Computed values

TmAgP2Se6 (space group P-31c); r²SCAN+rVV10 shifted to the HSE06 gap (remark: 4f levels left out); computed energy difference ΔE (absorption onset minus band gap) 0.16 eV; direct-transition absorption onset at α = 10 × 10⁴ cm⁻¹ 2.97 eV; direct optical absorption coefficient α at λ = 589 nm 0.00 per μm; ideal solar cell efficiency for a 0.5 μm thick absorber with direct absorption only 9.2 %
Ba3SrBi2O9 (space group P-3m1, #164); r²SCAN shifted to the HSE06 gap; computed energy difference ΔE (absorption onset minus band gap) 0.53 eV; direct-transition absorption onset at α = 10 × 10⁴ cm⁻¹ 2.89 eV; direct optical absorption coefficient α at λ = 589 nm 1.6 per μm; ideal solar cell efficiency for a 0.5 μm thick absorber with direct absorption only 16.1 %
K4Ti3S14 (space group C2/c, #15); r²SCAN shifted to the HSE06 gap; computed energy difference ΔE (absorption onset minus band gap) 0.00 eV; direct-transition absorption onset at α = 10 × 10⁴ cm⁻¹ 2.35 eV; direct optical absorption coefficient α at λ = 589 nm 0.00 per μm; ideal solar cell efficiency for a 0.5 μm thick absorber with direct absorption only 17.5 %
C12H10CuN2O6 (space group Cc, #9); r²SCAN+rVV10 shifted to the HSE06 gap; computed energy difference ΔE (absorption onset minus band gap) 0.72 eV; direct-transition absorption onset at α = 10 × 10⁴ cm⁻¹ 3.39 eV; direct optical absorption coefficient α at λ = 589 nm 0.00 per μm; ideal solar cell efficiency for a 0.5 μm thick absorber with direct absorption only 3.3 %